{"compound": "CaGeSe2", "space_group": "Pm", "method": "the study of doping limits (r2SCAN+rVV10, against HSE06's band edges)", "n-type doping limit below the conduction-band bottom [eV]": 0.76, "p-type doping limit above the valence-band top [eV]": -0.39, "higher doping limit [eV]": 0.76}